Computed values

Task: estimate the r²SCAN result for CuNiSr2N [P4/mmm].
Answer: modulus of the nickel nuclear quadrupole coupling e²Qq/h 8.92 MHz, highest pure quadrupole resonance frequency of nickel 4.46 MHz, Cu-site Vzz -1.70 ×10²¹ V/m², Cu quadrupolar asymmetry parameter ηQ 0.00, modulus of the copper nuclear quadrupole coupling e²Qq/h 9.02 MHz and highest pure quadrupole resonance frequency of copper 4.51 MHz

Q: What does r²SCAN give for NaCO2Cl [C2/m]?
A: The modulus of the chlorine nuclear quadrupole coupling e²Qq/h is 2.51 MHz and the highest pure quadrupole resonance frequency of chlorine is 1.26 MHz.

Q: What does r²SCAN give for Sc3GeN [P4/mbm]?
A: The modulus of the nitrogen nuclear quadrupole coupling e²Qq/h is 0.330 MHz and the highest pure quadrupole resonance frequency of nitrogen is 0.248 MHz.

Q: What does r2SCAN+rVV10 give for InNaGe2Cl8 [P-1]?
A: The modulus of the indium nuclear quadrupole coupling e²Qq/h is 196 MHz, the highest pure quadrupole resonance frequency of indium is 32.4 MHz, the Ge-site Vzz is -11.6 ×10²¹ V/m², the Ge quadrupolar asymmetry parameter ηQ is 0.21, the modulus of the germanium nuclear quadrupole coupling e²Qq/h is 55.2 MHz and the highest pure quadrupole resonance frequency of germanium is 9.16 MHz.

Q: What does r²SCAN give for Ga2Cu3Mg2 [C2/m]?
A: The modulus of the gallium nuclear quadrupole coupling e²Qq/h is 22.7 MHz and the highest pure quadrupole resonance frequency of gallium is 12.6 MHz.

Task: estimate the r2SCAN+rVV10 result for GaBa2N [Pnma].
Answer: modulus of the nitrogen nuclear quadrupole coupling e²Qq/h 0.490 MHz and highest pure quadrupole resonance frequency of nitrogen 0.442 MHz

Task: estimate the r²SCAN result for CuPdNiLa2 [P2_1/m].
Answer: modulus of the palladium nuclear quadrupole coupling e²Qq/h 193 MHz, highest pure quadrupole resonance frequency of palladium 55.2 MHz, Cu-site Vzz -1.11 ×10²¹ V/m², Cu quadrupolar asymmetry parameter ηQ 0.99, modulus of the copper nuclear quadrupole coupling e²Qq/h 5.91 MHz and highest pure quadrupole resonance frequency of copper 3.41 MHz

Task: estimate the r²SCAN result for LiBO2 (lithium metaborate) [I-42d].
Answer: modulus of the boron nuclear quadrupole coupling e²Qq/h 0.012 MHz, highest pure quadrupole resonance frequency of boron 0.006 MHz, O-site Vzz 9.43 ×10²¹ V/m², O quadrupolar asymmetry parameter ηQ 0.47, modulus of the oxygen nuclear quadrupole coupling e²Qq/h 5.84 MHz and highest pure quadrupole resonance frequency of oxygen 1.68 MHz

Task: estimate the r²SCAN result for CuTiSb [I4/mmm].
Answer: modulus of the copper nuclear quadrupole coupling e²Qq/h 14.5 MHz, highest pure quadrupole resonance frequency of copper 7.43 MHz, Sb-site Vzz 6.03 ×10²¹ V/m², Sb quadrupolar asymmetry parameter ηQ 0.00, modulus of the antimony nuclear quadrupole coupling e²Qq/h 79.2 MHz and highest pure quadrupole resonance frequency of antimony 23.8 MHz

Task: estimate the r2SCAN+rVV10 result for NiNF [P-3m1].
Answer: modulus of the nitrogen nuclear quadrupole coupling e²Qq/h 0.321 MHz, highest pure quadrupole resonance frequency of nitrogen 0.241 MHz, F-site Vzz -2.67 ×10²¹ V/m² and F quadrupolar asymmetry parameter ηQ 0.00

Q: What does r²SCAN give for CrAuGeSe3 [Cmcm]?
A: The modulus of the germanium nuclear quadrupole coupling e²Qq/h is 36.6 MHz and the highest pure quadrupole resonance frequency of germanium is 5.89 MHz.

Task: estimate the r²SCAN result for Sn2BeMgP4 [I-4].
Answer: modulus of the beryllium nuclear quadrupole coupling e²Qq/h 0.017 MHz, highest pure quadrupole resonance frequency of beryllium 0.009 MHz, P-site Vzz -9.08 ×10²¹ V/m² and P quadrupolar asymmetry parameter ηQ 0.61